DFT results

compound; symmetry; functional; highest phonon frequency at q = 0 for the cell used in the calculation [cm⁻¹]
BiGe₂SbSe₅; #8; PET-MAD-S 1.6 (machine-learned potential); 194.6